First-principles data

Crystal; Symmetry; System; Theory; Remark; Result
BaNpMoO6; C2; -; r²SCAN+U; -; "Mo–O nearest-neighbor distance 1.94 angstrom; Np–O nearest-neighbor distance 2.04 angstrom; Ba–O nearest-neighbor distance 2.70 angstrom"
Sn2VO6; C2/m; -; r²SCAN+U+rVV10; -; "ρ_calc 5.82 g/cc; energy relative to the most stable decomposition products 273 meV/atom"
cubic Sc4C3; I-43d; -; r²SCAN + spin-orbit coupling; The undoped crystal's own electrons and holes change the coefficient by 10 μV/K or more up to 10¹⁸ per cm³ at 600 K and up to 10¹⁹ at 900 K, and the second set's often at heavier doping and lower temperature too. Those values hang on the gap, and on giving electrons and holes the same relaxation time. r2SCAN usually makes a gap too narrow. HSE06 gives these bands a gap of 1.01 eV; "S_undoped(300 K) with DOS scattering 668 μV/K; S_undoped(600 K) with DOS scattering 458 μV/K; S_undoped(900 K) with DOS scattering 340 μV/K"
interface between Pd (001) and Sr-terminated orthorhombic perovskite-type SrHfO3 (101); -; -; r²SCAN+rVV10; this method failed a lab check: a work of adhesion's change between two substrates; "ideal work of separation 1.30 J m-2; metal–substrate work of adhesion Wa (not exceeding 2σ_metal) 1.30 J m-2; wetting angle 112 degrees"
cubic RaPa2N4; Fd-3m; -; r2SCAN; -; "Pa–N nearest-neighbor distance 2.32 angstrom; Ra–N nearest-neighbor distance 2.70 angstrom"
Rb3Nb8O12; I4/mmm; (001) surface; r2SCAN; -; surface energy σ 0.17 J m-2
rhombohedral NaLi2Rh3Te6; R-3; -; MACE-MPA-0+D3(BJ) (machine-learned potential); -; ΔHf -0.59 eV atom⁻¹
tetragonal Zn4Se3S; I-42m; -; HSE06; -; calculated band gap 2.62 eV
P63/mmc Cr2AlC (0001)/P21/c LaTaO4 (001) junction; -; -; r²SCAN+rVV10; -; "shortest distance across the interface 1.98 angstrom; interface dipole potential 1.68 eV"
tetragonal Ba2Pd4CuGe3; P-4m2; -; r2SCAN; -; "ε″ (interband, 0.5 eV) 72; ε″ (interband, 0.75 eV) 41; ε″ (interband, 1 eV) 26; ε″ (interband, 1.25 eV) 18; ε″ (interband, 1.5 eV) 15; ε″ (interband, 2 eV) 11"
tetragonal Mn2Ga5; P4/mbm; Mn 2p level, reference: ferromagnetic MnP, in space group 62; r2SCAN; -; "binding energy relative to the Fermi level 638.42 eV; binding energy shift ΔEB -0.28 eV; initial-state contribution to the core-level shift -0.56 eV; final-state contribution to the core-level shift 0.28 eV"
R3m InSe(0001) on P21/m Bi2In4S9(101); -; -; r²SCAN+rVV10; -; "ideal work of separation 0.20 J m-2; shortest distance across the interface 3.39 angstrom; interface dipole potential -0.15 eV"
VWCr2; F-43m; -; r2SCAN; -; ΔHf 0.10 eV atom⁻¹
orthorhombic Ca2SnS3; Immm; -; r2SCAN; -; "hole effective mass along b 0.12 m_0; mh* (∥ c) 1.6 m_0; m*h,a 4.4 m_0"
cubic Cr3B7O13Cl; -; at a temperature of 300 K; r²SCAN+U; -; "κL 2.2 W/m·K; lattice thermal conductivity without isotope scattering 2.2 W/m·K; phonon thermal conductivity κph in grains of size 100 nm 2.1 W/m·K; lattice contribution to the thermal diffusivity 0.91 mm²/s; isochoric volumetric heat capacity 2.43 MJ/(m³ K); heat-capacity-weighted relative anharmonic linewidth (% of phonon frequency) 5.7"
orthorhombic Ta4BeB3; Amm2; -; r2SCAN; -; "ρ_calc 13.71 g/cc; energy relative to the most stable decomposition products -20 meV/atom; cohesive energy of the solid 7.56 eV atom⁻¹; total density of states (TDOS) at EF 0.20 per eV per atom"
Cu4O(AsO4)2; Pnma; -; r²SCAN+U; -; "maximum local spin magnetic moment μ_spin within a sphere 0.73 μB; altermagnetic stabilisation energy, min E_other − min EAM -1.3 meV per magnetic atom"
CaRuC; P4/nmm; -; PBEsol+DMFT; -; "long-time d-shell moment in the paramagnet (maximum over sites) 0.000 μB; max. d-shell μ_inst 1.484 μB; quasiparticle mass enhancement factor m*/mb 1.046"
tetragonal BaCa2LaPd; P4/mmm; -; r2SCAN; -; "Bader volume averaged over Ba sites 44.3 Å^3; Bader volume averaged over Ca sites 21.8 Å^3; Bader volume averaged over La sites 52.0 Å^3; Bader volume averaged over Pd sites 58.0 Å^3"
monoclinic Fe5O8; C2/m; at a temperature of 600 K; r²SCAN+U; -; "phonon thermal conductivity in the a direction inside one 100 nm grain 2.2 W/m·K; lattice contribution to the thermal conductivity along b within one grain of size 100 nm 3.1 W/m·K; phonon thermal conductivity in the c direction inside one 100 nm grain 3.2 W/m·K"
TiGeO4; Cmmm; O vacancy, site 4h at 0.2 0 0.5; DD-RSH-CAM; further charges may be stable; "(+2/+1) CTL above the VBM 3.50 eV; (+1/0) CTL above the VBM 3.69 eV"
tetragonal ZrFe4P2; P42/mnm; -; HSE06; -; "density of states within about 0.4 eV of the Fermi energy 0.328 states/eV per atom; degree of spin polarisation around EF -38.27 %; highest spin magnetic moment among all atomic sites 3.012 μB"
Rb2CaCd2Te4; C2/m; -; r²SCAN+rVV10; -; "electron occupation of the 4p subshell per rubidium atom 6.0; centroid of the occupied Rb 4p PDOS (E_VBM = 0) -11.30 eV; electron occupation of the 4d subshell per cadmium atom 10; centroid of the occupied Cd 4d PDOS (E_VBM = 0) -8.57 eV; electron occupation of the 5s subshell per tellurium atom 1.9; centroid of the occupied Te 5s PDOS (E_VBM = 0) -10.35 eV"
orthorhombic Hf4GeC2; Cmcm; -; r2SCAN; -; "CIE L* 70; colour parameter a* 0.00; b* value -1; C* value in CIELAB color space 1"